GGA-PBEsol run on CdPbSSe (space group R3m) finished: one-third of the trace of the high-frequency dielectric tensor = 7.741, mean long-wavelength refractive index = 2.782
r2SCAN meta-GGA run on Mg8In3Bi2 (space group Cmmm) finished: real relative permittivity (n² − k²) at 633 nm = 0.28, ε2 at 633 nm = 29
r2SCAN with HSE06 band edges run on Sr6CaHf(BO3)6 (space group R-3), H interstitial (H_i) finished: E(1+/1-) - E_VBM = 3.70 eV, E_CBM - E(1+/1-) = 2.76 eV
r2SCAN meta-GGA run on La2Ag2As3 (space group C2/m) finished: computed direct gap Eg^dir = 0.31 eV
r2SCAN+rVV10 run on glassy Ta0.62Hf0.17Ge0.11Si0.1O2.31 (remark: a learned potential made the glass) finished: mean Born effective charge of germanium = 3.77 e, mean Born effective charge of hafnium = 5.19 e, mean Born effective charge of oxygen = -2.29 e, mean Born effective charge of silicon = 3.86 e, mean Born effective charge of tantalum = 5.83 e
r2SCAN+rVV10 run on Sr2RhPdBi4 (space group Amm2) finished: unscreened Drude plasma energy = 3.08 eV, lowest bare plasma energy over all polarisations = 1.89 eV, energy of the lowest plasmon mode = 11.92 eV, plasmonic quality factor −ε1/ε2 at 633 nm = 0.18, opaque-surface solar absorptance α_sol = 44 %, visible light transmittance of a 10 nm film = 36 %
r2SCAN+rVV10 with HSE06 band edges run on MgHg4S5 (space group I-4m2), Hg-site vacancy (VHg), 4e position (0, 0, 0.2), grown under conditions most conducive to this defect (remark: further charges may be stable) finished: formation energy with the Fermi level at midgap = 1.35 eV
HSE06 hybrid DFT run on BaAl2Sn2 (space group P4/nmm), neutral Al-on-Sn antisite defect (AlSn) (4-fold site), 30-atom cell, chemical potentials of the pure elements (remark: doubtful: it includes the strain energy of another functional's geometry) finished: formation enthalpy = 0.38 eV
PBEsol+D3(BJ) run on In2Te (space group Fmm2) finished: computed energy band gap = 0.00 eV
r2SCAN meta-GGA run on Ni4ZnAl5 (space group P4/mmm) finished: main component Vzz of the EFG tensor at Zn = -0.23 ×10²¹ V/m², quadrupole asymmetry parameter for zinc = 0.00, magnitude of e²qQ/h at the Zn site = 0.669 MHz, highest NQR transition frequency for Zn = 0.201 MHz
r2SCAN+rVV10 shifted to the HSE06 gap run on Ba2InTe4 (space group P-1) finished: zero-frequency electronic refractive index = 2.68, high-frequency dielectric constant = 7.21, refractive index at 589 nm = 2.95, zero-frequency electronic birefringence Δn(0) = 0.154, optical anisotropy Δn (589 nm) = 0.128, direct optical absorption onset E_onset at 1 μm⁻¹ = 1.22 eV
r2SCAN meta-GGA run on NpCu2Ge2 (space group I4/mmm) finished: computed Eg^SOC = 0.00 eV